First-principles data

CsRbLi4F6 (Cmmm) by DD-RSH-CAM -> theoretical direct gap Eg,dir 12.98 eV
Pb2ZrTiO6 (R3m), germanium atom occupying a titanium lattice site, optimal growth conditions for forming the defect by r²SCAN with HSE06 band edges (remark: further charges may be stable) -> defect formation energy of the +2 charge state for EF at the valence band edge 0.57 eV, defect formation energy of the +1 charge state for EF at the valence band edge 0.24 eV, defect formation energy of the 0 charge state for EF at the valence band edge 0.33 eV
SnGe4Si(010) surface (Cm), hydrogen-terminated film, 8.2 Å thick by DFT (PBEsol) -> valence band maximum below the vacuum level 4.45 eV
RbCuO (I4/mmm) by DFT (r2SCAN) -> E_above_hull 0.0 meV per atom, cohesive energy per atom 3.55 eV/atom, ρ_calc 4.19 g/cm^3
NbRu5Si4 (P4/mmm) by DFT (r2SCAN) -> K0 270 GPa
Co2NbGa (P63/mmc) by DFT (r2SCAN) -> n(Co 3d) per atom summed over filled states 7.8, occupied Co 3d band center relative to the Fermi level -2.41 eV, n(Nb 4d) per atom summed over filled states 4.3, occupied Nb 4d band center relative to the Fermi level -2.54 eV, n(Ga 4s) per atom summed over filled states 1.2, occupied Ga 4s band center relative to the Fermi level -7.34 eV
Cs2AuBr (P4/mmm), neutral cesium monovacancy, Cs-rich conditions by r²SCAN+rVV10 -> formation energy without structural relaxation 4.01 eV
Hf2ZrFe2Pd2As4 (Pm) by DFT (r2SCAN) -> electric field gradient Vzz at Zr -4.62 ×10²¹ V/m², Zr quadrupolar asymmetry parameter ηQ 0.22, size of the Zr NMR quadrupolar coupling CQ 19.6 MHz, highest zero-field quadrupole resonance frequency of the Zr nuclei 5.84 MHz
CsNaPtP2 (Cmcm) by r²SCAN+rVV10 -> electron effective mass 0.21 mₑ
V5GaAl2 (I4/mmm) by DFT (r2SCAN) -> mean Bader effective charge QB of V 0.32 e, mean Bader effective charge QB of Ga -1.00 e, mean Bader effective charge QB of Al -0.29 e
La3CuAl2O9 (P-3m1) by DFT (r2SCAN) -> ab-plane hole mass 1.3 mₑ, hole effective mass along the c axis 4.3 mₑ
CsBi2CuS4 (Cmc21) by r²SCAN+rVV10 -> elastic tensor component C44 14.1 GPa, elastic tensor component C55 20.6 GPa, elastic tensor component C66 33.6 GPa
KTbTe4 (P4/nbm), (111) surface by DFT (PBEsol) -> surface energy σ 0.40 J/m^2
AlIn3S8 (Cm) by r²SCAN+D3(BJ) -> electron effective mass 0.27 mₑ
SrNi2F6 (P-31m) by r²SCAN+U -> single-axis rms displacement u_rms (Sr, 298 K) 0.093 Å, single-axis rms displacement u_rms (Ni, 298 K) 0.090 Å, single-axis rms displacement u_rms (F, 298 K) 0.122 Å
Ba12Pt5As (C2/m) by r²SCAN+rVV10 -> shear modulus 6.0 GPa, Young modulus 15.9 GPa, ν 0.33, ρ_calc 5.43 g/cm^3, bulk modulus under hydrostatic loading 15.1 GPa, Ranganathan–Ostoja-Starzewski anisotropy index 2.6